DFT results

- Y2NiPt3Al2 [P3m1]: r2SCAN calculated Eg 0.00 eV
- Ca5As2OS [Cmc21]: r2SCAN mean atomic volume 23.2 Å3/atom
- orthorhombic KNiAsO₄·H₂O [#31]: r²SCAN+U me* (DOS) 0.47 m₀, effective density of states in the conduction band at 300 K 8.1e+18 cm^-3, splitting between the lowest CB and the next like-spin CB 0.42 eV, mh* 7.3 m₀, DOS effective mass m*_DOS (holes) 9.5 m₀, Nv at 300 K 7.3e+20 cm^-3
- monoclinic GdMgAlO₄ [#14]: r2SCAN bulk modulus B 180 GPa
- monoclinic rubidium tetrabromoaurate(III) [#14]: r²SCAN + spin-orbit coupling (remark: The undoped crystal's own electrons and holes change the coefficient by 10 μV/K or more up to 10¹⁸ per cm³ at 900 K, and the second set's often at heavier doping and lower temperature too. Those values hang on the gap, and on giving electrons and holes the same relaxation time. r2SCAN usually makes a gap too narrow; The holes are so heavy that they may hop rather than move in bands, which the calculation assumes) thermopower S (undoped, best-conducting direction, 900 K) -317 μV K⁻¹, zero-doping Seebeck coefficient at 900 K in the third most conductive principal direction 385 μV K⁻¹
- rhombohedral BaSn₂ [#166]: r2SCAN bulk modulus B 35 GPa
- Ba3Sn2 [P4/mbm], (110) surface: r²SCAN+rVV10 surface energy per unit area 0.58 J/m^2
- K2AgAs [Cmcm]: r²SCAN+rVV10 and r²SCAN Frohlich constant for electrons 1.32, Eb (electron polaron) 24 meV, electron-polaron mass m_pol 0.59 m₀, hole polaron coupling constant (Froehlich alpha) 2.49, binding energy E_pol of a hole polaron 46 meV, polaron effective mass mp* (holes) 3.3 m₀